Calculated properties

| Crystal | Space group | Case | Functional | Band gap by G0W0 from HSE06 with spin-orbit coupling [eV] | Splitting of the conduction edge between the spins by G0W0 from HSE06 with spin-orbit coupling [eV] | Margin from the conduction edge up to the lowest empty d level by G0W0 from HSE06 with spin-orbit coupling [eV] |
|---|---|---|---|---|---|---|
| K3Mn2P2F | I4/mmm, No. 139 | start: HSE06 | spin-polarised G₀W₀@HSE06 (with PBE+U's spin-orbit coupling added) | 1.62 | 0.00 | 0.77 |
| CdFeF4 | C2/c, No. 15 | start: HSE06 | spin-polarised G₀W₀@HSE06 (with PBE+U's spin-orbit coupling added) | 3.82 | 0.21 | 2.60 |